Simulation summary

- RbTl$_{3}$U$_{2}$S$_{6}$ [C2/m, monoclinic]: r2SCAN+rVV10 shifted to the HSE06 gap calculated absorption onset relative to the band gap 0.38 eV, threshold energy for direct absorption of 10 per micrometer 2.45 eV, absorption coefficient at 589 nm from direct transitions 0.096 per μm, ideal solar cell efficiency η (thickness L = 0.5 μm, direct absorption) 15.4 %
- Pr$_{2}$OCl$_{3}$ [C2/m, monoclinic]: r2SCAN+rVV10 shifted to the HSE06 gap (remark: 4f levels left out) calculated absorption onset relative to the band gap 0.00 eV, threshold energy for direct absorption of 10 per micrometer 1.73 eV, ideal solar cell efficiency η (thickness L = 0.5 μm, direct absorption) 29.2 %
- LaCuSe$_{2}$ [P3m1, trigonal]: r2SCAN+rVV10 shifted to the HSE06 gap calculated absorption onset relative to the band gap 0.40 eV, threshold energy for direct absorption of 10 per micrometer 2.75 eV, absorption coefficient at 589 nm from direct transitions 0.00 per μm, ideal solar cell efficiency η (thickness L = 0.5 μm, direct absorption) 9.7 %
- Na3VS4 [P-421c]: r2SCAN shifted to the HSE06 gap calculated absorption onset relative to the band gap 0.08 eV, threshold energy for direct absorption of 10 per micrometer 2.71 eV, absorption coefficient at 589 nm from direct transitions 0.00 per μm, ideal solar cell efficiency η (thickness L = 0.5 μm, direct absorption) 11.0 %
- Na3BiO4 [P2/c]: r2SCAN shifted to the HSE06 gap calculated absorption onset relative to the band gap 0.32 eV, threshold energy for direct absorption of 10 per micrometer 3.42 eV, absorption coefficient at 589 nm from direct transitions 0.00 per μm, ideal solar cell efficiency η (thickness L = 0.5 μm, direct absorption) 6.1 %
- Cs$_{8}$P$_{2}$S [Immm, orthorhombic]: r2SCAN+rVV10 shifted to the HSE06 gap calculated absorption onset relative to the band gap 0.49 eV, threshold energy for direct absorption of 10 per micrometer 2.02 eV, ideal solar cell efficiency η (thickness L = 0.5 μm, direct absorption) 20.2 %
- YHfIrO6 [P-31c]: r2SCAN shifted to the HSE06 gap calculated absorption onset relative to the band gap 0.02 eV, threshold energy for direct absorption of 10 per micrometer 1.54 eV, ideal solar cell efficiency η (thickness L = 0.5 μm, direct absorption) 30.4 %
- RbCaBi [P4/nmm, tetragonal]: r2SCAN+rVV10 shifted to the HSE06 gap calculated absorption onset relative to the band gap 0.18 eV, threshold energy for direct absorption of 10 per micrometer 2.31 eV, absorption coefficient at 589 nm from direct transitions 4.8 per μm, ideal solar cell efficiency η (thickness L = 0.5 μm, direct absorption) 25.0 %
- demicheleite-(I) (BiSI): r2SCAN+rVV10 shifted to the HSE06 gap calculated absorption onset relative to the band gap 0.04 eV, threshold energy for direct absorption of 10 per micrometer 2.83 eV, absorption coefficient at 589 nm from direct transitions 0.00 per μm, ideal solar cell efficiency η (thickness L = 0.5 μm, direct absorption) 12.0 %
- Bi$_{2}$TeSCl$_{2}$ [P3m1, trigonal]: r2SCAN shifted to the HSE06 gap with spin–orbit coupling calculated absorption onset relative to the band gap 0.00 eV, threshold energy for direct absorption of 10 per micrometer 1.75 eV, absorption coefficient at 589 nm from direct transitions 14 per μm, ideal solar cell efficiency η (thickness L = 0.5 μm, direct absorption) 20.6 %
- Mn$_{2}$NbV$_{3}$(PO$_{4}$)$_{6}$ [P1, triclinic]: r2SCAN+U shifted to the HSE06 gap calculated absorption onset relative to the band gap 0.09 eV, threshold energy for direct absorption of 10 per micrometer 3.02 eV, absorption coefficient at 589 nm from direct transitions 0.00 per μm, ideal solar cell efficiency η (thickness L = 0.5 μm, direct absorption) 6.3 %
- Cu2NpCl6 [P21/c]: r2SCAN+rVV10 shifted to the HSE06 gap calculated absorption onset relative to the band gap 0.00 eV, threshold energy for direct absorption of 10 per micrometer 2.40 eV, absorption coefficient at 589 nm from direct transitions 0.00 per μm, ideal solar cell efficiency η (thickness L = 0.5 μm, direct absorption) 17.1 %